Compound; Symmetry; System; Method; Energy of formation [eV]
Cs3H2F; P-3m1; neutral vacant F site (VF), 24-atom supercell, referenced to the pure elements; r2SCAN; 6.1